Simulation summary

With r2SCAN+rVV10 shifted to the HSE06 gap, we obtain for monoclinic Cs$_2$SrCd$_2$S$_4$ [C2/m, #12] an onset of direct absorption at 1 per μm of 3.05 eV, a calculated onset above band gap of 0.09 eV, an onset of direct absorption at 10 per μm of 4.23 eV, a direct absorption at 589 nm of 0.00 per μm and an efficiency of an ideal solar cell 0.5 μm thick by direct absorption of 3.9 %.
With DFT (r2SCAN), we obtain for rhombohedral Eu$_6$NpO$_{12}$ [R-3, #148] an electron mass (in the ab plane) of 17 m_e and an electron mass (along c) of 29 m_e.
Calculations on trigonal Hf$_2$NbS$_3$Te$_3$ [P3m1, #156] (under biaxial strain of -3% in the (0001) plane) with r2SCAN+D3(BJ) yield a density of states within about 0.2 eV of the Fermi level of 0.470 states/eV per atom and a mean in-plane stress, positive in tension of -4.052 GPa.
With DFT (r2SCAN), we obtain for PdGa [P213] an elastic constant (C11) of 228 GPa, an elastic constant (C12) of 108 GPa and an elastic constant (C44) of 54.4 GPa.
With r2SCAN shifted to the HSE06 gap, we obtain for CeYO2Se [Cm] a refractive index at 589 nm (at 5° from a) of 2.05, a refractive index at 589 nm (nearly perpendicular to the ab plane) of 2.12 and a refractive index at 589 nm (along b) of 2.14.
With DFT (r2SCAN), we obtain for orthorhombic Y$_4$SnCBi [Cmcm, #63] a nearest neighbours (Y–C) of 2.41 Å, a nearest neighbours (Y–Sn) of 3.17 Å and a nearest neighbours (Y–Bi) of 3.19 Å.
Calculations on rhombohedral ordered MgSn$_{0.5}$Ge$_{0.5}$Se$_3$ [R3, #146] with SevenNet-l3i5 (machine-learned potential) yield a bulk modulus of 53 GPa.
Calculations on tetragonal Zn$_2$GeTe$_4$ [I-42m, #121] with r2SCAN+rVV10 yield a bulk modulus of 35 GPa.
Calculations on monoclinic Y$_6$Bi$_3$Sb$_2$Te [C2/m, #12] with r2SCAN+rVV10 yield a states at the Fermi level per eV per atom of its element (Y 4d) of 0.31, a states at the Fermi level per eV per atom of its element (Bi 6s) of 0.001, a states at the Fermi level per eV per atom of its element (Bi 6p) of 0.060, a states at the Fermi level per eV per atom of its element (Sb 5s) of 0.001, a states at the Fermi level per eV per atom of its element (Sb 5p) of 0.052 and a states at the Fermi level per eV per atom of its element (Te 5s) of 0.002.
With r2SCAN+U, we obtain for a neutral vacant strontium site ($\mathrm{Va_{Sr}}$) in orthorhombic SrV$_3$O$_7$ [Pmmn, #59] (Sr-rich growth conditions) a change of net moment of 4 μB.
Calculations on an antimony-on-indium antisite defect (SbIn) in orthorhombic Ba$_2$InSbSe$_5$ [Cmc2$_1$, #36] (at the chemical potential limit most favorable to the defect) with r2SCAN+rVV10 with HSE06 band edges (remark: further charges may be stable; By its imaginary polar vibration the perfect crystal would distort at 0 K, and these numbers are for the undistorted form) yield a formation energy with Fermi level at valence band top (charge +2) of -0.41 eV, a formation energy with Fermi level at valence band top (charge +1) of -0.06 eV and a formation energy with Fermi level at valence band top (charge 0) of 0.39 eV.
Calculations on niobium at the aluminum position (NbAl) in alpha-aluminum oxide [R-3c, #167] with DD-RSH-CAM yield an emission width at 300 K (electron capture at charge +2) of 0.86 eV.
Calculations on dilute zirconium at the tungsten position (ZrW) in orthorhombic tungsten semicarbide [Pbcn, #60] with DFT (r2SCAN) yield a heat of solution at saturation of 0.34 eV and a change of volume of 4.7 Å³ per solute atom.
Calculations on a vacant yttrium site (VY) in monoclinic YCuSe$_2$ [P2/m, #10] (1a site at (0, 0, 0)) with r2SCAN with HSE06 band edges yield a transition level above valence band (0/-1) of 0.03 eV, a transition level below conduction band (0/-1) of 1.58 eV, a transition level above valence band (-1/-2) of 0.23 eV, a transition level below conduction band (-1/-2) of 1.38 eV, a transition level above valence band (-2/-3) of 0.41 eV and a transition level below conduction band (-2/-3) of 1.20 eV.
With DFT (r2SCAN), we obtain for trigonal BaScPuO$_6$ [P-31c, #163] a net magnetic moment of 0.11 μB/atom.
Calculations on Pm-3n V3Sn(110) on P21/c HfO2(10-1) with r2SCAN+rVV10 yield a shortest distance across of 2.01 Å and an interface dipole of 0.680 eV.
Calculations on a two-dimensional (2D) nanosheet of monoclinic Nb$_2$TiSe$_6$ [C2/m, #12] (2-layer-thick film) with rVV10 yield a work function of 5.20 eV.
With DFT (r2SCAN), we obtain for orthorhombic BaSr$_2$IrO$_5$ [Immm, #71] a distance to the next valence band of its spin of 0.02 eV.
With DFT (r2SCAN), we obtain for orthorhombic MgNi$_5$ [Cmmm, #65] a formation energy of -0.01 eV/atom.
With hybrid DFT (HSE06), we obtain for germanium at the yttrium position paired with germanium at the yttrium position (GeY–GeY) in cubic yttria (remark: shallow levels aren't counted) a highest stable charge of 2 e.
Calculations on Rb2Li2HfS4 [C2/m] with DFT (r2SCAN) yield a field gradient Vzz (Rb) of -4.18 ×10²¹ V/m², a field gradient's asymmetry (Rb) of 0.19, a quadrupole coupling size (Rb) of 13.5 MHz, a highest NQR line (Rb) of 6.79 MHz, a field gradient Vzz (Li) of -0.047 ×10²¹ V/m² and a field gradient's asymmetry (Li) of 0.24.
Calculations on amorphous La$_{22.9}$Zr$_{15.3}$O$_{55.6}$N$_{6.2}$ with r2SCAN+rVV10 (remark: a learned potential made the glass) yield a harmonic heat capacity (100 K) of 0.173 J/(g K), a harmonic heat capacity (150 K) of 0.251 J/(g K), a harmonic heat capacity (200 K) of 0.305 J/(g K), a harmonic heat capacity (250 K) of 0.342 J/(g K), a harmonic heat capacity (300 K) of 0.368 J/(g K) and a harmonic heat capacity (400 K) of 0.399 J/(g K).
Calculations on monoclinic Ca$_2$NiH$_4$ [C2/c, #15] with r2SCAN shifted to the HSE06 gap yield a refractive index at long wavelengths of 2.31, an electronic permittivity of 5.34, a refractive index at 589 nm of 2.68, a birefringence at long wavelengths of 0.064, a birefringence at 589 nm of 0.219 and an onset of direct absorption at 1 per μm of 2.23 eV.
Calculations on tetragonal Mn$_3$Co$_4$Pt [P-4m2, #115] with DFT-PBEsol (remark: doubtful) yield a lattice constant a of 3.577 Å and a lattice constant c of 7.076 Å.